UCaK2Te4 [P2/m]
functional: r2SCAN+rVV10
unit-cell volume: 288.4 Å³
number of formula units Z: 1

RbLi2Br2Cl [Imm2]
functional: DFT (PBEsol)
unit-cell volume: 302.9 Å³
number of atoms in the cell: 12

SrLiN [P42/mmc]
functional: rev-vdW-DF2
conventional cell volume: 107.6 Å³
number of atoms in the cell: 6

Ga5NAs4 [R3m]
functional: HSE06 hybrid DFT
unit-cell volume (hexagonal axes): 616.0 Å³
number of formula units Z: 3
volume per atom: 20.53 Å³

Sc5SbSe2Te7 [P3m1]
functional: r2SCAN+D3(BJ)
volume of the conventional unit cell (15 atoms): 433.0 Å³

Ca4YScSe6 [C2/m]
functional: DFT (PBEsol)
unit cell volume (Z = 2): 565.3 Å³

lutetium orthophosphate (LuPO4) [P4/nbm]
functional: PET-OMAD-S (machine-learned potential)
volume of the conventional unit cell: 127.5 Å³
number of formula units Z: 2

Ni3Co3FeMn [P-4m2]
functional: vdW-DF2
volume of the unit cell: 97.31 Å³
number of formula units Z: 1

BaP3 [C2/m]
functional: r2SCAN meta-GGA
volume of the conventional unit cell: 403.8 Å³
number of formula units Z: 4

Ta5VSi2 [P-4m2]
functional: r2SCAN meta-GGA
unit-cell volume: 128.0 Å³
number of atoms in the cell: 8

YScO3 [R-3c]
functional: DFT (PBEsol)
unit cell volume (hexagonal axes, 30 atoms): 369.0 Å³

ZrCl4 [P2/c]
functional: DFT-LDA
cell volume V (10 atoms): 251.9 Å³

Ni6CoPt [P4/mmm]
functional: DFT (PBE)
volume of the conventional unit cell: 92.58 Å³
number of atoms in the cell: 8

Lu3MgN [Pm-3m]
functional: HSE06 hybrid DFT
volume of the unit cell: 107.6 Å³
number of formula units Z: 1

Rb2CeNpS6 [Fm-3m]
functional: r2SCAN+rVV10
volume of the conventional unit cell: 1126 Å³
number of atoms in the cell: 40

Sn2SrBaO4 [Pmm2]
functional: MS0
volume of the conventional unit cell: 184.2 Å³
number of formula units Z: 1